First-principles data

r²SCAN+rVV10 predicts that ZrSnTe₄ in Cmc2₁, no. 36 has a net magnetic moment μ of 0.00 μB/atom.
r²SCAN+U predicts that SrLa₄Cr₅O₁₅ in C2/m, no. 12 has a net magnetic moment μ of 0.00 μB/atom.
DFT-LDA gives Nb₅MoC₆ in Cmcm, no. 63 a net magnetic moment μ of 0.00 μB/atom.
r²SCANh gives BGO (Bi₄Ge₃O₁₂) a net magnetic moment μ of 0.00 μB/atom.
r²SCAN+rVV10 predicts that ordered InAs₀.₇₅P₀.₂₅ in Pmm2, no. 25 has a net magnetic moment μ of 0.00 μB/atom.
vdW-DF-cx predicts that the (100) surface of CaFePN in P4/nmm (7.3 Å film) has a net magnetic moment μ of 0.14 μB/atom.
r2SCAN meta-GGA gives Na₃CaTbMo₄O₁₆ in P-1, no. 2 (remark: 4f moments left out) a net magnetic moment μ of 0.00 μB/atom.
r2SCAN meta-GGA predicts that YbIrF6 in Fm-3m has a net magnetic moment μ of 0.12 μB/atom.
r²SCAN+rVV10 predicts that SnSb₂Te in R3m, no. 160 has a net magnetic moment μ of 0.00 μB/atom.
r²SCAN+U gives Tl2CrF6 in P-3m1 a net magnetic moment μ of 0.00 μB/atom.
r2SCAN meta-GGA gives CaGdTiTaO7 in Imma a net magnetic moment μ of 0.00 μB/atom.
r2SCAN meta-GGA predicts that Li₂AgIn₄Rh₅F₃₀ in P-3, no. 147 has a net magnetic moment μ of 0.00 μB/atom.